Compound  Symmetry  Method  Result
LaPbN  P4/nmm  vdW-DF3-opt1  cell volume V (6 atoms) 150.7 Å³; volume per atom 25.11 Å³
MoFe$_{2}$O$_{6}$  Pbcn  r2SCAN+U  unit-cell volume (36 atoms) 448.2 Å³
Y$_{6}$C$_{3}$Se$_{2}$S  C2/m  SevenNet-l3i5 (machine-learned potential)  unit cell volume (Z = 2) 476.8 Å³
In$_{3}$Se$_{2}$S$_{2}$  R$\bar{3}$m  r²SCAN  conventional cell volume (hexagonal axes, Z = 3) 590.9 Å³; volume per atom 28.14 Å³
Sc$_{2}$Ge$_{3}$O$_{9}$  P6$_{3}$/mcm  r²SCAN  unit cell volume 363.4 Å³; number of formula units Z 2
Ag$_{2}$BaO$_{2}$  P$\bar{3}$m1  PBE  cell volume (5 atoms) 91.47 Å³; volume per atom 18.29 Å³
ZnPt$_{2}$Sc  P4/mmm  r²SCAN  volume of the conventional unit cell 63.52 Å³; number of formula units Z 1; volume per atom 15.88 Å³
MgI$_{2}$  P4/mmm  PBE+D3(BJ)  volume of the conventional unit cell (Z = 1) 141.7 Å³
Ba4GeTeIBr  P2/m  SG4  volume of the unit cell (8 atoms) 324.5 Å³; volume per atom 40.56 Å³
Ir$_{2}$As$_{2}$TeSe  P2$_{1}$  vdW-DF2  unit-cell volume 258.3 Å³; number of formula units Z 2
Ge$_{2}$CO$_{2}$  I$\bar{4}$m2  LDA  cell volume V (10 atoms) 113.8 Å³; volume per atom 11.38 Å³
C3H3F3LiNO3S  P21/c  r2SCAN+rVV10  volume of the unit cell (60 atoms) 700.8 Å³
CoBaAtO$_{6}$  P312  r2SCAN+U  cell volume V (Z = 1) 136.2 Å³
NbV  Pm-3m  PET-OMat-S (machine-learned potential)  volume of the unit cell (Z = 1) 31.90 Å³
InRb$_{2}$I$_{3}$  C2/m  r2SCAN+rVV10  unit cell volume (Z = 4) 1109 Å³
Sr2Pt4As3  I-4m2  r²SCAN  unit-cell volume 372.4 Å³; number of formula units Z 2
ZrMn4Al8  I4/mmm  LDA  conventional cell volume (Z = 2) 350.5 Å³
Al$_{3}$Zr$_{2}$C$_{4}$  P6$_{3}$/mmc  SevenNet-l3i5 (machine-learned potential)  cell volume V 218.7 Å³; number of formula units Z 2; volume per atom 12.15 Å³
FeCd$_{2}$Na$_{3}$O$_{6}$  C2/m  r2SCAN+U  conventional cell volume 286.8 Å³; number of atoms in the cell 24; volume per atom 11.95 Å³
Zr3Ti3Ta2N2  Fmmm  r2SCAN+SOC  unit-cell volume 649.9 Å³; number of formula units Z 4
Pt3TeS3Se2  P3m1  r2SCAN+D3(BJ)  unit cell volume 180.9 Å³; number of atoms in the cell 9
tetragonal Rb<sub>2</sub>CaCdAs<sub>2</sub>  P-4m2, No. 115  PET-MAD-S 1.6 (machine-learned potential)  cell volume V 189.9 Å³; number of atoms in the cell 6; volume per atom 31.65 Å³
Sn$_{2}$Ba$_{3}$O$_{5}$S$_{2}$  I2$_{1}$3  r2SCAN+rVV10  unit cell volume (Z = 4) 1059 Å³
NiPt$_{3}$GeSi$_{3}$  Pm  PBE  unit-cell volume (Z = 1) 120.2 Å³; volume per atom 15.02 Å³